Computed values

## BaPt(PO4)2 (No. 12), free carriers (electrons)
HSE06 with spin–orbit coupling results
Seebeck coefficient at 600 K and a carrier concentration of 1e+18 cm⁻³: -755 uV/K
Seebeck coefficient at 600 K and a carrier concentration of 1e+19 cm⁻³: -557 uV/K
Seebeck coefficient at 600 K and a carrier concentration of 1e+20 cm⁻³: -358 uV/K
Seebeck coefficient at 600 K and a carrier concentration of 1e+21 cm⁻³: -160 uV/K

## NdTa7O19 (No. 188)
r2SCAN results
average electron effective mass: 2.50 mₑ